Calculated properties

Au3RhTi2 [P4mm] / r²SCAN+rVV10 / average DOS within approximately ±0.4 eV of the Fermi level: 0.633 states/eV per atom
C24H22Cl2CoN6O2 [P-1] / r²SCAN+rVV10 / opposite-spin valence band edge below the VBM: 0.32 eV / fully spin-polarised energy range at the bottom of the conduction band: 0.53 eV
AuO2Sc [R-3m] / PBEsol / heat of formation: -2.26 eV per atom
NiP3Sr2Zn2 [P6_3/mmc] / r2SCAN / 11 component of the elastic stiffness tensor in Voigt notation: 152 GPa / 12 component of the elastic stiffness tensor in Voigt notation: 45.3 GPa / 13 component of the elastic stiffness tensor in Voigt notation: 38.8 GPa / 33 component of the elastic stiffness tensor in Voigt notation: 130 GPa / 44 component of the elastic stiffness tensor in Voigt notation: 39.8 GPa
AsCo3Sb5 [P2/m] / r2SCAN / 3d-projected electron count per Co site in the occupied bands: 8.0 / occupied Co 3d band centre relative to E_F: -1.66 eV / 5s-projected electron count per Sb site in the occupied bands: 1.7 / occupied Sb 5s band centre relative to E_F: -9.37 eV / 5p-projected electron count per Sb site in the occupied bands: 3.3 / occupied Sb 5p band centre relative to E_F: -3.32 eV
Ag2SiTeSe2 [Cmc21] / HSE06 / median energy of optical transitions: 5.338 eV
Au6BaPd6 [Immm] / r2SCAN / resistivity–mean free path product along the worst axis: 19.3 ×10⁻¹⁶ Ω m²
Ni11SiY [C2/m] / r2SCAN / net spin moment: 0.39 μB per atom
Ta5Pd [C2/m] / EAM (force field) / modulus of rigidity (Hill average): 61.28 GPa / Hill Young's modulus E_H: 165.0 GPa / Poisson's ratio ν_H in the Hill approximation: 0.346 / v_L (polycrystal): 4.086 km s⁻¹ / S-wave velocity of the polycrystalline material: 1.980 km s⁻¹ / Debye temperature derived from elastic moduli: 253.2 K
Rb [I4_1/amd] / r2SCAN / resistivity–mean free path product along the worst axis: 28.9 ×10⁻¹⁶ Ω m²
Ge3Ti [P2_1/m] / r2SCAN / ΔE vs. competing phases: 64 meV/atom / cohesion energy: 4.35 eV per atom / D(E_F): 0.17 per eV per atom
B4Hf2N4Zr5(01-15) [R-3m] / PBEsol / surface energy γ: 2.56 J/m²